According to HSE06, Rb2GeTe3O12 in R-3m has a calculated smallest valence-to-conduction band separation at the same k-point of 2.84 eV, a calculated band gap in the presence of spin-orbit coupling of 2.59 eV and a calculated lowest direct bandgap including spin-orbit interaction of 2.85 eV.
At the r²SCAN shifted to the HSE06 gap level, SrCu2O4 in I41/a shows a long-wavelength refractive index of 2.52, an ε_inf of 6.36, an index of refraction at 589 nm of 2.88, a double refraction at long wavelengths of 0.569, a birefringence (λ = 589 nm) of 0.800 and a direct-transition absorption onset at α = 1 × 10⁴ cm⁻¹ of 2.42 eV.
At the r²SCAN+rVV10 shifted to the HSE06 gap level, OsTl4O5 in I4 shows a no(589 nm) of 1.90 and an index of refraction along c at a wavelength of 589 nm of 2.54.
At the r2SCAN level, Sn4AlPt2 in R-3m shows a density of states at the Fermi energy of 0.23 per eV per atom.
According to r2SCAN, the CuBiS (011) surface in P1 has a surface formation energy of 0.3 J m⁻².
At the r²SCAN+rVV10 level, an atomically thin sheet of Zr2SSe3 in Pmn21 (layer count 2) shows a cleavage energy Ecl of 0.3 J m⁻².
According to r2SCAN, LaCoAl in P21/c has a Fermi-level DOS projected onto La 5d orbitals (per eV per La atom) of 0.41, a Fermi-level DOS projected onto La 4f orbitals (per eV per La atom) of 0.079, a Fermi-level DOS projected onto Co 3d orbitals (per eV per Co atom) of 0.58 and a Fermi-level DOS projected onto Al 3p orbitals (per eV per Al atom) of 0.52.
According to r²SCAN+rVV10, the SbS2 (001) surface in C2/m (Sb-terminated, with S beneath) has a cleavage energy Ecl of 32.7 meV/Å^2 and a directionally averaged tensile surface stress of 0.1 N/m.
According to r2SCAN, BaB4O6F2 in Cc has a V/N of 15 A^3/atom.
At the r2SCAN level, the (10-2) surface of SrCa(O2)2 in C2 (ending in O over O and SrCa, from the bulk band edges) shows a valence band maximum below the vacuum level of 5.2 eV.
At the r2SCAN level, NbTaMgBa3O9 in P3m1 (at 300 kelvin) shows a phonon frequency below which 50% of the heat is carried for a grain size of 100 nm of 82 cm^-1 and a phonon frequency below which 90% of the heat is carried for a grain size of 100 nm of 327 cm^-1.
According to MS-PBEl, ZrCr6Ge6 in P6/mmm (-1.5% uniaxial strain along [0001]) has an electronic DOS in a window of about ±0.4 eV centered on the Fermi energy of 0.707 states/eV per atom.
At the r²SCAN+U level, PuFeSrO5 in C2/c shows an effective mass of electrons along the crystallographic c axis of 33 m₀.
At the r²SCAN + spin-orbit coupling level, VNa6I8 in Fm-3m shows a MAE density of -0.0032 MJ/m³ and a MAE of -0.010 meV per magnetic atom.
At the HSE06 level, H at an interstitial site in CdMgTe2 in P-4m2 shows a transition level (+/−) above Ev of 1.30 eV and a transition level (+/−) below Ec of 1.07 eV.
According to r2SCAN, AlNi8Y3 in R3m has an ε2 at 0.5 eV excluding the intraband (Drude) term of 79, an ε2 at 0.75 eV excluding the intraband (Drude) term of 60, an ε2 at 1 eV excluding the intraband (Drude) term of 42, an ε2 at 1.25 eV excluding the intraband (Drude) term of 38, an ε2 at 1.5 eV excluding the intraband (Drude) term of 30 and an ε2 at 2 eV excluding the intraband (Drude) term of 20.
At the r2SCAN level, AuCuF6 in P21/c shows a conduction-band effective mass of 1.00 m₀.
According to r2SCAN, Zn2Pd4Ba3 in C2/m has an absorption cross section per particle volume (C_abs/V) for a small sphere immersed in water, 400 to 700 nm of 21 μm²/μm³ and an absorption cross section per particle volume (C_abs/V) for a small sphere immersed in water, 700 to 1350 nm of 7.4 μm²/μm³.
At the r2SCAN level, NaYZnS3O12 in R3c shows a mn* parallel to the (001) plane of 0.53 m₀ and an effective mass of electrons along the crystallographic c axis of 0.62 m₀.
At the HSE06 level, RbBiO3 in C2/m shows a calculated bandgap of 2.6 eV.
According to r2SCAN, PuSrRa2O6 in P21/c has an energy above the hull (EAH) of 0.0 meV/atom, a cohesive energy of 5.51 eV per atom, a crystallographic density Dx of 8.24 g/cc and a formation energy per atom including spin-orbit coupling of -3.062 eV per atom.
At the MACE-MPA-0 (machine-learned potential) level, Sn2Hg2P3Sb in C2 shows a GH of 14.84 GPa, a modulus of elasticity (Hill average) of 40.42 GPa, a VRH Poisson's ratio of 0.362, a polycrystalline P-wave velocity of 3.279 km/s, a S-wave velocity of the polycrystalline material of 1.526 km/s and a θD from elastic constants of 168.9 K.
According to r²SCAN+U, GaCrV2O6 in R3 has a conduction-band effective mass of 3.90 m₀.
According to r²SCAN+U, WPtO4 in P42/m has a net magnetization of 0.0 μB per atom.
According to r2SCAN, Ca3Ag6Ga5 in Pmmn has a Drude plasma frequency of 3.83 eV, a √⟨v_F²⟩ of 5.66 ×10⁵ m/s, an electrical resistivity times electron MFP of 20.0 ×10⁻¹⁶ Ω m², a lowest Drude plasma frequency of 3.25 eV, a largest intraband plasma frequency of 4.70 eV and a product of bulk resistivity and mean free path (ρ0λ) along the optimal axis of 13.7 ×10⁻¹⁶ Ω m².
According to r2SCAN, a neutral native O interstitial in AlIn3Cu4O8 in C2/m (32-atom supercell) has a net μ_spin per cell of 2 μ_B and a largest atomic spin magnetic moment of 0.412 μ_B.
At the rVV10 level, Re3S3SeTe2 in Cm shows a V/N of 22 A^3/atom.
According to PBEsol, MgCaBa2C4O12 in Pm has a conduction-band effective mass of 2.02 m₀.
At the r2SCAN level, Y4Ge3S12 in R3c shows a rate of change of the band gap with pressure of -8.7 meV/GPa, a calculated band gap volume deformation potential of 0.49 eV, a calculated slope of the minimum direct gap vs. ln(V/V0) of -0.37 eV and a bulk modulus B of 56.3 GPa.
According to r²SCAN+rVV10, Rb3YAc2Se6 in C2/m has a shortest Y–Se bond length of 2.92 Å, a shortest Ac–Se bond length of 3.11 Å and a shortest Rb–Se bond length of 3.41 Å.
According to r2SCAN, Au2PdSr5 in I4/mcm has an average Bader volume of Sr of 24.3 Å3, an average Bader volume of Pd of 56.2 Å3 and an average Bader volume of Au of 40.7 Å3.
According to r²SCAN + spin-orbit coupling, CuCo2MnN in P4/mmm has a MAE density of -2.01 MJ/m³, a MAE of -0.23 meV per magnetic atom and a magnetization due to electron spin of 1.43 T.